Crystal & Symmetry & Functional & Remark & Result \\
\hline
AgCdCuSe$_{2}$SiTe$_{2}$ & C2, #5 & r2SCAN & - & cell volume V (16 atoms) 428.1 Å³ \\
Na$_{2}$S$_{4}$TaV & P$\bar{6}$m2, #187 & r2SCAN & doubtful: the cell isn't fully relaxed & cell volume V (8 atoms) 136.3 Å³; volume per atom 17.04 Å³ \\